DFT results

At the DFT (r2SCAN) level, CaScPt2Zn2 [P-3m1, no. 164] shows a plasma frequency of 5.18 eV, a rms Fermi velocity of 5.41 ×10⁵ m/s, a resistivity times mean free path of 11.2 ×10⁻¹⁶ Ω m², a lowest plasma frequency of 3.80 eV, a highest plasma frequency of 5.74 eV and a resistivity times mean free path along best axis of 9.43 ×10⁻¹⁶ Ω m².

According to r²SCAN+rVV10 with HSE06 band edges, a hexagonal ZnO(11-20)/orthorhombic LaYO3(110) stack has a valence offset (film less substrate) of -0.0650 eV and a conduction offset (film less substrate) of -3.90 eV.

According to DFT (r2SCAN), CaAgSb [P-62m, no. 189] has a mean Bader charge (Ca) of 1.40 e, a mean Bader charge (Ag) of -0.23 e and a mean Bader charge (Sb) of -1.17 e.

According to r²SCAN with spin–orbit coupling, Ni3Pt [P4/mmm, no. 123] has an orbital moments (spins along a, Pt) of 0.091 μB.

According to hybrid DFT (HSE06), RbAcSeTe [R3m] has a calculated smallest direct gap of 3.147 eV.

According to r²SCAN shifted to the HSE06 gap, Na2Cl3F6 [C2/c, no. 15] has an onset of direct absorption at 10 per μm of 0.36 eV and an efficiency of an ideal solar cell 0.5 μm thick by direct absorption of 5.5 %.

According to DFT (r2SCAN), Zr substituting for Ta (11-fold site) in Ta5Cu4Ge4 [P-1] (1 in 10) has a lattice constant a of 3.678 Å, a lattice constant b of 7.508 Å, a lattice constant c of 7.502 Å, a mean distance from the doped site to its 11 nearest neighbours of 2.886 Å and a change in volume per atom of 1.147 %.

At the DFT (r2SCAN) level, silver phosphate (Ag3PO4) [R3c, no. 161] (remark: signs depend on the cell's orientation) shows an ions' part of the Pockels coefficient (r13) of -3.35 pm/V, an ions' part of the Pockels coefficient (r22) of 1.63 pm/V, an ions' part of the Pockels coefficient (r51) of -1.02 pm/V and an ions' part of the Pockels coefficient (r33) of 0.91 pm/V.

According to DFT (r2SCAN), a P atom occupying a C lattice site (PC) (next to 3 Mo and 3 Ti) in TiMo3C2N2 [P3m1, no. 156] (substitution level 1/8) has a lattice constant a of 2.923 Å, a lattice constant c of 11.35 Å, a mean distance from the doped site to its 6 nearest neighbours of 2.345 Å and a change in volume per atom of 3.037 %.

According to DFT (r2SCAN), SrP2O6 [P21/c] has a bulk modulus of 52 GPa.

According to DFT (r2SCAN), CaO2 [I41/amd] has a calculated band gap of 0.0 eV.

At the r²SCAN+rVV10 level, ordered GeTe0.875Se0.125 [R3m, no. 160] shows a highest phonon frequency of 192 cm-1, a mean phonon frequency of 107 cm-1, a Debye temperature of the mean phonon frequency of 206 K, a widest phonon gap of 0 cm-1, a zero point energy of 19.9 meV/atom and an isochoric specific heat at 298 K of 0.250 J/(g K).

According to DFT (r2SCAN), Sr3Ca2Mg4 [P-3m1] has a mean Bader basin volume (Sr) of 26.7 Å³, a mean Bader basin volume (Ca) of 21.3 Å³ and a mean Bader basin volume (Mg) of 51.1 Å³.

At the DFT (r2SCAN) level, 1T-lithium titanium disulfide shows a permittivity at 633 nm (ε1) of 6.0 and a permittivity at 633 nm (ε2) of 0.77.

According to r²SCAN+rVV10, MgAl2TeSe3 [P1, no. 1] has an electron mass (at 5° from [110]) of 0.27 m_e, an electron mass (at 2° from [1−10]) of 0.43 m_e and an electron mass (at 5° from the normal to the ab plane) of 0.56 m_e.

According to r²SCAN+rVV10 with HSE06 band edges, a cubic AlP(100)/tetragonal PtS(101) stack has a valence offset (film less substrate) of -1.04 eV and a conduction offset (film less substrate) of -0.34 eV.